{"formula": "monoclinic NiCu4Ga", "sg": "C2/m", "xc": "DFT (r2SCAN)", "elastic stiffness C46 [GPa]": 4.1}
{"formula": "rhombohedral Ba8Sr6Ni", "sg": "R-3", "xc": "DFT (r2SCAN)", "bulk modulus K [GPa]": 10}
{"formula": "NbNi3/Si(110) metal-semiconductor junction", "xc": "r2SCAN with HSE06 band edges", "remark": "this method failed its lab check", "n-type Schottky barrier height [eV]": 0.48, "p-type Schottky barrier height [eV]": 0.64}
{"formula": "tetragonal Ti4Fe3Pd", "sg": "P4/mmm", "xc": "DFT (r2SCAN)", "imaginary part of the interband dielectric function at 3 eV": 18, "imaginary part of the interband dielectric function at 5 eV": 10}
{"formula": "tetragonal NaLaNb2O7", "sg": "I-4m2", "xc": "hybrid DFT (HSE06)", "theoretical smallest direct band-gap energy Eg,dir [eV]": 3.33, "theoretical Eg (with SOC) [eV]": 3.07}
{"formula": "orthorhombic La5PtIn2", "sg": "Pbam", "xc": "DFT (r2SCAN)", "elastic stiffness C44 [GPa]": 26.3, "elastic stiffness C55 [GPa]": 25.1, "elastic stiffness C66 [GPa]": 14.8}
{"formula": "Magnéli phase V4O7", "xc": "RPBE", "net magnetic moment μ [Bohr magnetons per atom]": 0.55}
{"formula": "tetragonal AgMg2AlS4", "sg": "I-42m", "case": "electron carriers", "xc": "HSE06 + spin-orbit coupling", "S (900 K, doping 1e+18 cm⁻³) [μV K⁻¹]": -465, "S (900 K, doping 1e+19 cm⁻³) [μV K⁻¹]": -271, "S (900 K, doping 1e+20 cm⁻³) [μV K⁻¹]": -109}
{"formula": "hexagonal Co3GaGe2", "sg": "P6/mmm", "case": "(30-31)-oriented surface", "xc": "DFT (r2SCAN)", "surface energy σ [J/m2]": 1.74}
{"formula": "cubic Gd4PdCd", "sg": "F-43m", "xc": "DFT (r2SCAN)", "bulk modulus K [GPa]": 55}
{"formula": "Ti2NbCo3", "sg": "Amm2", "case": "at 10 GPa", "xc": "DFT (PBEsol)", "density of states N(E) averaged over approximately EF ± 0.2 eV [states/eV per atom]": 1.324, "spin polarization near the Fermi level [%]": -21.81, "maximum site-projected spin moment [Bohr magnetons]": 0.861}
{"formula": "orthorhombic ordered Ge0.125Si0.875", "sg": "Pmma", "xc": "DFT (r2SCAN)", "net magnetic moment μ [Bohr magnetons per atom]": 0.00}